First-principles data

the study of adsorption in HSE06+D4 (starting from r²SCAN's structures) predicts that a (010)-oriented NbTe3 surface [#63] has an adsorption energy of hydrogen from HSE06 with the D4 dispersion correction of 0.29 eV.

the study of adsorption in HSE06+D4 (starting from r²SCAN's structures) predicts that a (31-1)-oriented Nb2Cr2C3 surface [#12] has an adsorption energy of hydrogen from HSE06 with the D4 dispersion correction of -1.06 eV, an adsorption energy of nitrogen from HSE06 with the D4 dispersion correction of -1.30 eV and a HSE06-D4 adsorption energy of H relative to that of N of 0.23 eV.